rSCAN gives Ge₃SeTe₂ (P3m1) a formation enthalpy of -0.07 eV atom⁻¹. DFT-r2SCAN gives HoCo2B2 (I4/mmm) a formation enthalpy of -0.55 eV atom⁻¹. r2SCAN+SOC gives ordered Hg₀.₂₅Zn₀.₇₅Se (P3m1) (remark: doubtful: it includes the strain energy of another functional's geometry) a formation enthalpy of -0.68 eV atom⁻¹. DFT-r2SCAN predicts that WC-type HfS has a formation enthalpy of -1.69 eV atom⁻¹. DFT (LDA) predicts that TaNbO (P4mm) (remark: doubtful: it includes the strain energy of another functional's geometry) has a formation enthalpy of -1.33 eV atom⁻¹. r2SCAN+rVV10 predicts that RbNaAg2Se2 (P-3m1) has a formation enthalpy of -0.75 eV atom⁻¹. MS0 predicts that HfOI₂ (R3m) (remark: doubtful: it includes the strain energy of another functional's geometry) has a formation enthalpy of -1.78 eV atom⁻¹. DFT-r2SCAN predicts that the random-alloy phase of Ti₂In₀.₅Al₀.₅N (P6₃/mmc) has a formation enthalpy of -1.24 eV atom⁻¹.